First-principles data

Task: estimate the r²SCAN result for Ag1 Sb2 Y1 (P4/nmm).
Answer: unscreened plasma energy of the conduction electrons 4.53 eV, minimum Drude plasma frequency over polarization directions 1.85 eV, lowest plasmon frequency 14.87 eV, solar absorptance at zero transmittance 46 %, VLT (10 nm film) 28 % and hyperbolic spectral bandwidth Δ(ħω) 0.49 eV

Task: estimate the r²SCAN result for Ca2AgGe (Fm-3m) (remark: elastically unstable).
Answer: ρ_calc 4.52 g/cm³

Q: What does r²SCAN give for Hg2 O1 Se1 Tl4 (P2/m) (remark: doubtful: it relaxed to a cell whose proportions differ from the given one's by over 8%)?
A: The cell volume per atom is 30.1 Å3/atom.

Q: What does r²SCAN+rVV10 give for amorphous Al26.8Zr8.3Ti2.6O62.2 (remark: a learned potential made the glass)?
A: The volumetric mass density is 3.805 g/cm³, the Young modulus is 140 GPa, the mean cationic coordination number ⟨CN⟩ is 5.05, the mean bond length ⟨d⟩ is 1.908 Å and the energy of formation ΔEf is -3.32 eV atom⁻¹.

Task: estimate the r²SCAN result for copper magnesium tin selenide (Cu2MgSnSe4) (P-42m) (remark: may be too low, without LO-TO splitting).
Answer: highest lattice vibrational frequency 313 cm⁻¹

Task: estimate the r²SCAN result for the (0 0 1) surface of Ga1 Ti4 Zn3 (Pmmm) (TiGa-terminated, with TiZn beneath).
Answer: work function φ 4.10 eV

Task: estimate the r²SCAN result for cobalt phosphosulfide (CoPS) (Pmn21) (uniaxial strain ε = +2% along [100]).
Answer: cell volume per atom 13.6 Å3/atom

Q: What does HSE give for GaPON2 (C2/m)?
A: The calculated E_gap is 3.41 eV.

Task: estimate the r²SCAN result for Bi2 Fe1 Zr5 (Pbam).
Answer: mean sphere-integrated spin moment per Fe atom 0.84 μB

Task: estimate the SevenNet-0 (machine-learned potential) result for Cu2 Fe1 Ga1 O4 (P-6m2) ([1-100]–[0001] shear strain: +2.25%).
Answer: strain energy 0.337 meV per atom and shearing stress 0.420 GPa

Q: What does LDA+U give for Mn2 Mo1 Ni1 O6 (R3)?
A: The D(E) averaged from about 0.2 eV below to about 0.2 eV above EF is 0.776 states/eV per atom, the spin polarization P close to the Fermi level is -21.20 % and the largest local magnetic moment (spin contribution) is 4.104 μB.

Task: estimate the HSE result for Cu2SiO3 (Cmc21).
Answer: calculated E_gap 2.97 eV